* BaInMoF6 (#147): r2SCAN+U CBM effective mass 0.79 m_0
* Rb2VBr4Cl2 (I4/mmm): r2SCAN+U+rVV10 CBM effective mass 3.30 m_0